r2SCAN predicts that a Heusler Co2ZrSn(110) slab (remark: on (110), N next to Co and Zr, H to Co) has a barrier to splitting adsorbed NH3 in r2SCAN of 0.74 eV and a transition-state energy for splitting NH3 in r2SCAN of -0.42 eV. r2SCAN predicts that a LiNi3Ga4(0001) slab (R-3m, no. 166) (remark: on (0001), N next to Ga, H to Ni) has a barrier to splitting adsorbed NH3 in r2SCAN of 1.47 eV, a barrier to splitting gaseous NH3 in r2SCAN of 0.75 eV and a transition-state energy for splitting NH3 in r2SCAN of 0.751 eV.